Computed values

With HSE06 with spin–orbit coupling, we obtain for electrons in CdZn4Te5 in P3m1 a Seebeck coefficient at 900 K (doping 1e+18 per cm³) of -398 μV/K, a Seebeck coefficient at 900 K (doping 1e+19 per cm³) of -219 μV/K and a Seebeck coefficient at 900 K (doping 1e+20 per cm³) of -124 μV/K. Calculations on RbCu3S2 in C2/m with r²SCAN yield a bulk modulus of 49 GPa. Calculations on AgCoTe2 in R-3m with HSE06 yield a calculated band gap of 0.00 eV. Calculations on KBiSe2 in R3m (under 3 GPa) with r²SCAN yield a lattice constant a of 4.160 Å, a lattice constant c of 22.96 Å, a density of 5.880 g/cm³, a mean distance to the nearest neighbour of 2.996 Å, a shortest distance from Se to its first shell of neighbours of 2.926 Å and a longest distance from Se to its first shell of neighbours of 3.247 Å. Calculations on Rb2CeW3O12 in R-3m with r²SCAN shifted to the HSE06 gap yield an onset of direct absorption at 1 per μm of 3.72 eV, a calculated onset above band gap of 0.39 eV, an onset of direct absorption at 10 per μm of 3.98 eV, a direct absorption at 589 nm of 0.00 per μm and an efficiency of an ideal solar cell 0.5 μm thick by direct absorption of 0.6 %. With r²SCAN, we obtain for a-ZrO2 on top of AlGaAs2 (remark: a learned potential made the glass; this method failed its lab check) an insulator density of 5.262 g/cm³ and an insulator's optical permittivity of 4.525. With r²SCAN+U+rVV10, we obtain for RbTl2TiCl6 in P-1 an energy above hull of 29 meV/atom, a density of 4.20 g/cm³ and a formation energy with spin-orbit coupling of -1.646 eV/atom. Calculations on a neutral Ga antisite on the Sb site (Ga_Sb) (site 3 of 4) in Ga3Al3As2Sb4 in Pm (24 atoms per supercell, pure elements as reference) with PBEsol+D3(BJ) (remark: doubtful: it includes the strain energy of another functional's geometry) yield a defect formation energy of 1.64 eV. With r²SCAN, we obtain for Y2RhSb in Amm2 a states at the Fermi level per eV per atom of its element (Y 4d) of 0.24, a states at the Fermi level per eV per atom of its element (Rh 4d) of 0.25, a states at the Fermi level per eV per atom of its element (Sb 5s) of 0.010 and a states at the Fermi level per eV per atom of its element (Sb 5p) of 0.21. Calculations on Na2Al(OH)4Cl in P4/nmm with r²SCAN yield a nearest neighbours (O–H) of 0.97 Å, a nearest neighbours (Al–O) of 1.77 Å, a nearest neighbours (H–Cl) of 2.32 Å and a nearest neighbours (Na–O) of 2.40 Å. With r²SCAN, we obtain for baddeleyite-type scandium oxyfluoride a bulk modulus of 156 GPa. Calculations on Sc3Mg2 in P4/mmm with r²SCAN yield a resistivity times mean free path along worst axis of 94.4 ×10⁻¹⁶ Ω m². Calculations on mercury in P6/mmm with r²SCAN yield an interband ε2 (0.5 eV) of 0.47, an interband ε2 (0.75 eV) of 0.40, an interband ε2 (1 eV) of 10, an interband ε2 (1.25 eV) of 28, an interband ε2 (1.5 eV) of 23 and an interband ε2 (2 eV) of 26. Calculations on the neutral In vacancy (V_In) (site 2 of 2) in Mg12AuIn3 in P4/mmm (supercell size: 32 atoms) with HSE06 yield a density of states within about 0.4 eV of the Fermi level of 0.368 states/eV per atom. With MS-B86bl, we obtain for Tl2MnSiS4 in I-42m (on the lattice of Tl2MnSiSe4) a net moment of 0.00 μB/atom. Calculations on C7H8N2OS in P2_1/c with r²SCAN with spin–orbit coupling yield a valence spin splitting of 0.00 meV, a valence spin splitting coefficient α of 0.00 eV Å, a conduction spin splitting of 0.00 meV and a conduction spin splitting coefficient α of 0.00 eV Å. Calculations on the LaPd2Al2(111) surface in P4/nmm with r²SCAN yield a work function of 3.66 eV. With r²SCAN, we obtain for Na2ZnPd2O6 in C2/m a quadrupole coupling size (Zn) of 12.2 MHz and a highest NQR line (Zn) of 3.34 MHz. Calculations on LiTi2IO6 in R3 with HSE06 yield a lowest optical phonon at the zone centre (negative if imaginary) of -88.92 cm⁻¹. With LDA, we obtain for γ-copper(I) iodide a calculated band gap of 0.99 eV. In the lab, it shows a band gap of 3.12 eV (zincblende, 4 K, exciton absorption series). With r²SCAN, we obtain for ScIn(PO4)2 in I-4m2 (600 K) a lattice thermal conductivity within one 100 nm grain (a) of 3.7 W/(m K), a lattice thermal conductivity within one 100 nm grain (b) of 3.7 W/(m K) and a lattice thermal conductivity within one 100 nm grain (c) of 4.9 W/(m K). Calculations on Eu2Cu(SO4)2(TeO3)2 in P-1 with HSE06 yield a calculated band gap of 1.85 eV. Calculations on AgPbOBr in P4/nmm (at 1 GPa) with mTASK yield a calculated band gap of 1.43 eV. With r²SCAN, we obtain for the S 2p XPS peak of cubic zirconium oxysulfide (reference: 2H-TaS2, in space group 194) a binding energy from the valence band top of 159.87 eV, a binding energy shift of -0.94 eV, an initial state part of the shift of -1.57 eV and a screening part of the shift of 0.63 eV. Calculations on Zr3TaN2 in Cmcm with r²SCAN yield an energy of formation of -1.26 eV/atom. With r²SCAN+rVV10, we obtain for KPdHCl6 in P-1 an electron mass (at 11° from [10−1]) of 1.9 m_e, an electron mass (at 17° from [111]) of 3.9 m_e and an electron mass (at 12° from [1−11]) of 34 m_e. With SevenNet-0 (machine-learned potential), we obtain for ZrAuZn in I4mm (remark: doubtful: it relaxed to a cell whose proportions differ from the given one's by over 8%) a lowest optical phonon at the zone centre (negative if imaginary) of 98.62 cm⁻¹. With r²SCAN+U, we obtain for Ba3Hf2MoO9 in C2/m an energy above hull of 5 meV/atom, a density of 7.82 g/cm³ and a formation energy with spin-orbit coupling of -3.369 eV/atom. Calculations on TaNbPt in Fmm2 with r²SCAN yield a colour CIELAB (L*) of 82, a colour CIELAB (a*) of -1, a colour CIELAB (b*) of 3 and a colour CIELAB (C*) of 3. Calculations on Rb6AlSb3 in P2_1/m with r²SCAN with spin–orbit coupling (remark: The undoped crystal's own electrons and holes change the coefficient by 10 μV/K or more up to 10¹⁸ per cm³ at 600 K and up to 10¹⁹ at 900 K, and the second set's often at heavier doping and lower temperature too. Those values, of which some even have their sign reversed, hang on the gap, and on giving electrons and holes the same relaxation time. r2SCAN usually makes a gap too narrow. HSE06 gives these bands a gap of 0.89 eV) yield a undoped Seebeck coefficient (600 K) of -534 μV/K and a undoped Seebeck coefficient (900 K) of -401 μV/K. Calculations on NaScCl4 in Pbcn with r²SCAN+rVV10 yield a mean on site force constant (Na) of 35 N/m, a mean on site force constant (Sc) of 175 N/m and a mean on site force constant (Cl) of 72 N/m. Calculations on Ag2SnGeTe4 in Fmm2 with r²SCAN+rVV10 yield an elastic constant (C11) of 48.5 GPa, an elastic constant (C12) of 19.8 GPa, an elastic constant (C13) of 25.5 GPa, an elastic constant (C22) of 106 GPa, an elastic constant (C23) of 34.4 GPa and an elastic constant (C33) of 36.4 GPa.